Calculated properties

DFT-r2SCAN gives tetragonal KMgSb in P4/nmm a calculated band gap of 1.74 eV.

DFT-r2SCAN gives tetragonal GdZnSi in I-4m2 a calculated band gap of 0.00 eV.

DFT-HSE06 gives cubic LiBaI3 in Pm-3m a calculated band gap of 3.45 eV.

GW (G0W0@PBEsol) predicts that trigonal GaBPSb in P3m1 has a calculated band gap of 1.23 eV.

DFT-HSE06 gives zinc blende GaSb in F-43m a calculated band gap of 0.77 eV. Measurements on GaSb (F-43m) find a band gap of 0.72 eV (sphalerite).

DFT-r2SCAN gives Pd2CuSn in P4/mmm a calculated band gap of 0.00 eV.

DFT-r2SCAN gives alpha-GeTe in R3m (-2% biaxial strain in the (0001) plane) a calculated band gap of 0.48 eV. Experiment gives unstrained GeTe (R3m) an optical gap of 0.8 eV (crystalline, approximate absorption edge, probably Burstein-shifted above the true gap).

DFT (LDA) predicts that orthorhombic Zr3N2O3 in Cmc21 has a calculated band gap of 2.73 eV.